Computed values

We ran r2SCAN+rVV10 on Zr₃ON₃Br (Cmcm, no. 63) and found that its cell volume V (32 atoms) is 488.0 Å³.
When Au₆AlSn (C2/m, no. 12) is calculated with r²SCAN, the cell volume V (Z = 2) is 297.9 Å³.
When Ga₂NI (P3m1, no. 156) is calculated with rVV10, the cell volume V (Z = 4) is 360.7 Å³ and the volume per atom is 22.55 Å³.
When MnNiAl₂ (P4/mmm, no. 123) is calculated with DFT-LDA, the cell volume V (Z = 1) is 46.76 Å³.
When MgS (P42/mnm) is calculated with GGA-PBEsol, the cell volume V (8 atoms) is 188.0 Å³.
When Y₆RuI₁₀ (P1̄, no. 2) is calculated with r2SCAN+rVV10, the cell volume V (17 atoms) is 625.6 Å³.
We ran r²SCAN on FePd₁₃ (C2/m, no. 12) and found that its cell volume V (Z = 2) is 426.2 Å³.
We ran Stillinger-Weber (force field) on ordered Cd₀.₅Hg₀.₅S (Cm, no. 8) and found that its cell volume V (16 atoms) is 399.7 Å³ and its volume per atom is 24.98 Å³.
We ran r²SCAN on Ag₂Ga₂SSe₃ (C2, no. 5) and found that its cell volume V is 382.0 Å³, its number of formula units Z is 2 and its volume per atom is 23.88 Å³.
We ran r²SCAN on V₂CSb (P6₃/mmc, no. 194) and found that its cell volume V is 108.4 Å³, its number of formula units Z is 2 and its volume per atom is 13.55 Å³.
We ran r²SCAN on HoNiSb (F-43m) and found that its cell volume V is 248.4 Å³ and its number of formula units Z is 4.
When Mg14CdZnO16 (P4/mmm) is calculated with r2SCANh, the cell volume V (32 atoms) is 305.3 Å³.
We ran rVV10 on CrI3 (R-3) and found that its cell volume V (hexagonal axes, 24 atoms) is 820.4 Å³ and its volume per atom is 34.18 Å³.
When ZrCo₂As₂ (I4/mmm, no. 139) is calculated with r²SCAN, the cell volume V (Z = 2) is 145.3 Å³.
When Cd₂Hg₂S₃Te (P3m1, no. 156) is calculated with MACE-MPA-0 (machine-learned potential), the cell volume V is 234.0 Å³ and the number of formula units Z is 1.
We ran r2SCAN+U on Mn2F7 (P-1) and found that its cell volume V is 230.4 Å³ and its number of formula units Z is 2.
When KSbO₂ (C2/c, no. 15) is calculated with GGA-PBE, the cell volume V (16 atoms) is 322.6 Å³ and the volume per atom is 20.16 Å³.
We ran GGA-PBEsol on CaZn₃Au₄ (P4/mmm, no. 123) and found that its cell volume V (8 atoms) is 136.7 Å³ and its volume per atom is 17.09 Å³.
We ran r2SCAN+rVV10 on MnIn17Ga18As35Se (Pm) and found that its cell volume V (72 atoms) is 1810 Å³ and its volume per atom is 25.14 Å³.
We ran PET-OMat-S (machine-learned potential) on MoAu₅ (Amm2, no. 38) and found that its cell volume V (Z = 2) is 209.7 Å³.
We ran r2SCAN+U on K2CuMoF6 (P-3m1) and found that its cell volume V is 158.6 Å³ and its number of formula units Z is 1.
We ran GGA-PBEsol on Sc₂Bi₂TeSe (P4mm, no. 99) and found that its cell volume V is 151.9 Å³ and its number of formula units Z is 1.
We ran vdW-DF3-opt2 on AgGa (R3̄m, no. 166) and found that its cell volume V (hexagonal axes) is 103.3 Å³ and its number of atoms in the cell is 6.
When NaCl-type lanthanum monosulfide is calculated with MACE-MPA-0 (machine-learned potential), the cell volume V (8 atoms) is 203.0 Å³ and the volume per atom is 25.38 Å³.
When HfTiO4 (Cm) is calculated with GGA-PBEsol, the cell volume V (24 atoms) is 315.3 Å³.
We ran PET-OMat-S (machine-learned potential) on CrFe3 (R-3m) and found that its cell volume V (hexagonal axes, Z = 3) is 137.1 Å³.
When CaAgCuF₆ (R3̄, no. 148) is calculated with r²SCAN, the cell volume V (hexagonal axes, 54 atoms) is 788.4 Å³.
When Li₂CrHO₂ (Immm, no. 71) is calculated with r²SCAN, the cell volume V (12 atoms) is 98.28 Å³.
When MoB2 (P63/mmc) is calculated with PW91, the cell volume V (Z = 4) is 110.2 Å³.
We ran GGA-PBE on K₂AgVSe₄ (Fddd, no. 70) and found that its cell volume V (Z = 8) is 1932 Å³.
We ran r2SCAN+rVV10 on K₂CaCuBr₅ (Cmc2₁, no. 36) and found that its cell volume V (36 atoms) is 1053 Å³.
When Y2MgIn3 (Fmmm) is calculated with r²SCAN, the cell volume V (48 atoms) is 1203 Å³ and the volume per atom is 25.06 Å³.